Simulation summary

Within r2SCAN meta-GGA, the Ca-Fe-Al compound CaFe2Al9 (No. 191) is found to have a highest spin moment in any atom-centred sphere of 1.03 Bohr magnetons.
Np2ClF6 (No. 71) was studied in r²SCAN+U, where its Drude plasma frequency equals 0.56 eV, its Fermi velocity vF (rms) equals 0.64 ×10⁵ m/s, its ρ·λ equals 109 ×10⁻¹⁶ Ω m², its lowest Drude plasma frequency equals 0.17 eV, its largest principal plasma frequency equals 0.93 eV and its product of resistivity and electron mean free path along the most favourable axis equals 40.0 ×10⁻¹⁶ Ω m².
Within DFT (PBEsol), the scandium indium oxide Sc3InO6 (No. 146) (at the lattice parameters of Sc3VO6) is found to have a threshold energy for strong absorption (10 per micrometer) of 4.763 eV, a R at 589 nm of 14.93 %, an index of refraction n for 589 nm light of 2.259, an extinction coefficient κ (λ = 589 nm) of 0.000, an index of refraction n for 193 nm light of 2.527 and an extinction coefficient κ (λ = 193 nm) of 1.337.
Within r2SCAN meta-GGA, a substitutionally disordered alloy of YDyO3 (No. 206) is found to have an average Y–O nearest-neighbor distance of 2.28 Å and an average Dy–O nearest-neighbor distance of 2.28 Å.
Within r²SCAN+U, Cu2CoMn3(PO4)6 (P1) is found to have a logarithmic derivative of the magnetic moment with respect to volume of 0.22 and a K of 134 GPa.
Within r²SCAN+rVV10, BCN (No. 6) is found to have an atomic volume of 9 Å^3/atom.
Within r2SCAN meta-GGA, Sc7C2Cl10 (No. 12) is found to have a 3d orbital population per Sc atom (occupied states) of 1.6, an EF-referenced center of mass of the occupied Sc 3d partial DOS of -3.59 eV, a 2p orbital population per C atom (occupied states) of 3.5, an EF-referenced center of mass of the occupied C 2p partial DOS of -2.77 eV, a 3p orbital population per Cl atom (occupied states) of 5.4 and an EF-referenced center of mass of the occupied Cl 3p partial DOS of -5.83 eV.
Within r2SCAN meta-GGA, siegenite (Ni2CoS4) is found to have an average phonon frequency of the Ni atoms of 218 cm-1, an average phonon frequency of the Co atoms of 202 cm-1 and an average phonon frequency of the S atoms of 272 cm-1.
Within r²SCAN+U, Ba10MgMn6O24F2 (No. 1) is found to have an E above hull of 106 meV per atom and a crystallographic density Dx of 4.78 g/cm^3.
orthorhombic CaVO3 (No. 62) (double counting: following, kelvin: 600) was studied in PBEsol+DMFT at 600 K, where its relative DMFT spectral weight of the magnetic ions at the poorer gap edge (taken as 0 for no gap or a gap set by a wide band) equals 0.00 %.
Within r2SCAN meta-GGA, Ti3NiIr2InAl2 (No. 38) is found to have a CIELAB lightness of 78, a CIELAB a* of 3, a CIELAB b* of 0.00 and a chroma (C*ab) of 3.
the hafnium iron boride HfFeB4 (No. 65) was studied in GAM, where its heat of formation equals -0.6 eV atom⁻¹.